Computed values

We ran HSE06 with spin–orbit coupling on electrons in TiSb2 (I4/mcm) and found that its Seebeck coefficient at 300 K and a carrier concentration of 1e+18 cm⁻³ is -18 μV K⁻¹, its Seebeck coefficient at 300 K and a carrier concentration of 1e+19 cm⁻³ is -19 μV K⁻¹, its Seebeck coefficient at 300 K and a carrier concentration of 1e+20 cm⁻³ is -19 μV K⁻¹ and its Seebeck coefficient at 300 K and a carrier concentration of 1e+21 cm⁻³ is -20 μV K⁻¹.
When p-type conduction in AgC₅O₃NH₄S (C2) is calculated with HSE06 with spin–orbit coupling (remark: The holes are so heavy that they may hop rather than move in bands, which the calculation assumes), the Seebeck coefficient at 300 K and a carrier concentration of 1e+18 cm⁻³ is 722 μV K⁻¹, the Seebeck coefficient at 300 K and a carrier concentration of 1e+19 cm⁻³ is 524 μV K⁻¹, the Seebeck coefficient at 300 K and a carrier concentration of 1e+20 cm⁻³ is 326 μV K⁻¹ and the Seebeck coefficient at 300 K and a carrier concentration of 1e+21 cm⁻³ is 126 μV K⁻¹.
We ran r²SCAN with spin–orbit coupling on conduction electrons in InSbTe₃ (R3m) (remark: The undoped crystal's own electrons and holes change the coefficient by 10 μV/K or more up to 10¹⁹ per cm³ at 300 K, up to 10²⁰ at 600 K and up to 10²⁰ at 900 K, and the second set's often at heavier doping and lower temperature too. Those values hang on the overlap, and on giving electrons and holes the same relaxation time. r2SCAN can close a real gap. HSE06 gives these bands a gap of 0.12 eV) and found that its Seebeck coefficient at 300 K and a carrier concentration of 1e+18 cm⁻³ is -79 μV K⁻¹, its Seebeck coefficient at 300 K and a carrier concentration of 1e+19 cm⁻³ is -120 μV K⁻¹, its Seebeck coefficient at 300 K and a carrier concentration of 1e+20 cm⁻³ is -126 μV K⁻¹ and its Seebeck coefficient at 300 K and a carrier concentration of 1e+21 cm⁻³ is -41 μV K⁻¹.
We ran r²SCAN with spin–orbit coupling on conduction electrons in Ba₂Ti₆O₁₁N₂ (Cm) and found that its Seebeck coefficient at 300 K and a carrier concentration of 1e+18 cm⁻³ is -657 μV K⁻¹, its Seebeck coefficient at 300 K and a carrier concentration of 1e+19 cm⁻³ is -459 μV K⁻¹, its Seebeck coefficient at 300 K and a carrier concentration of 1e+20 cm⁻³ is -265 μV K⁻¹ and its Seebeck coefficient at 300 K and a carrier concentration of 1e+21 cm⁻³ is -95 μV K⁻¹.
We ran HSE06 with spin–orbit coupling on conduction electrons in YVO₂(SeO₃)₂ (Aem2) and found that its Seebeck coefficient at 300 K and a carrier concentration of 1e+18 cm⁻³ is -716 μV K⁻¹, its Seebeck coefficient at 300 K and a carrier concentration of 1e+19 cm⁻³ is -517 μV K⁻¹, its Seebeck coefficient at 300 K and a carrier concentration of 1e+20 cm⁻³ is -318 μV K⁻¹ and its Seebeck coefficient at 300 K and a carrier concentration of 1e+21 cm⁻³ is -110 μV K⁻¹.
We ran r²SCAN with spin–orbit coupling on p-type conduction in Mg₂B₂₄C (P4̄n2) and found that its Seebeck coefficient at 300 K and a carrier concentration of 1e+18 cm⁻³ is 606 μV K⁻¹, its Seebeck coefficient at 300 K and a carrier concentration of 1e+19 cm⁻³ is 410 μV K⁻¹, its Seebeck coefficient at 300 K and a carrier concentration of 1e+20 cm⁻³ is 227 μV K⁻¹ and its Seebeck coefficient at 300 K and a carrier concentration of 1e+21 cm⁻³ is 72 μV K⁻¹.
When conduction electrons in LaGaOS₂ (Pbcm) is calculated with r²SCAN with spin–orbit coupling, the Seebeck coefficient at 300 K and a carrier concentration of 1e+18 cm⁻³ is -482 μV K⁻¹, the Seebeck coefficient at 300 K and a carrier concentration of 1e+19 cm⁻³ is -287 μV K⁻¹ and the Seebeck coefficient at 300 K and a carrier concentration of 1e+20 cm⁻³ is -116 μV K⁻¹.
When p-type conduction in ThGeS (I4/mmm) is calculated with r²SCAN with spin–orbit coupling (remark: The undoped crystal's own electrons and holes change the coefficient by 10 μV/K or more up to 10²¹ per cm³ at 300 K, up to 10²¹ at 600 K and up to 10²¹ at 900 K, and the second set's often at heavier doping and lower temperature too. Those values hang on the overlap, and on giving electrons and holes the same relaxation time. r2SCAN can close a real gap. HSE06 gives these bands no gap), the Seebeck coefficient at 300 K and a carrier concentration of 1e+19 cm⁻³ is 35 μV K⁻¹.
We ran HSE06 with spin–orbit coupling on conduction electrons in C₄H₅AgN₂ (P2₁/c) and found that its Seebeck coefficient at 300 K and a carrier concentration of 1e+18 cm⁻³ is -668 μV K⁻¹, its Seebeck coefficient at 300 K and a carrier concentration of 1e+19 cm⁻³ is -470 μV K⁻¹, its Seebeck coefficient at 300 K and a carrier concentration of 1e+20 cm⁻³ is -275 μV K⁻¹ and its Seebeck coefficient at 300 K and a carrier concentration of 1e+21 cm⁻³ is -92 μV K⁻¹.
When conduction electrons in Cd₂P₃Cl (C2/c) is calculated with HSE06 with spin–orbit coupling, the Seebeck coefficient at 300 K and a carrier concentration of 1e+18 cm⁻³ is -424 μV K⁻¹, the Seebeck coefficient at 300 K and a carrier concentration of 1e+19 cm⁻³ is -232 μV K⁻¹, the Seebeck coefficient at 300 K and a carrier concentration of 1e+20 cm⁻³ is -82 μV K⁻¹ and the Seebeck coefficient at 300 K and a carrier concentration of 1e+21 cm⁻³ is -16 μV K⁻¹.
When electrons in Ba2GeTe2S2 (P21/m) is calculated with HSE06 with spin–orbit coupling, the Seebeck coefficient at 300 K and a carrier concentration of 1e+18 cm⁻³ is -447 μV K⁻¹, the Seebeck coefficient at 300 K and a carrier concentration of 1e+19 cm⁻³ is -254 μV K⁻¹, the Seebeck coefficient at 300 K and a carrier concentration of 1e+20 cm⁻³ is -102 μV K⁻¹ and the Seebeck coefficient at 300 K and a carrier concentration of 1e+21 cm⁻³ is -26 μV K⁻¹.
When p-type conduction in Bi₄As₂S₃ (P3̄m1) is calculated with HSE06 with spin–orbit coupling, the Seebeck coefficient at 300 K and a carrier concentration of 1e+18 cm⁻³ is 160 μV K⁻¹, the Seebeck coefficient at 300 K and a carrier concentration of 1e+19 cm⁻³ is 288 μV K⁻¹ and the Seebeck coefficient at 300 K and a carrier concentration of 1e+20 cm⁻³ is 116 μV K⁻¹.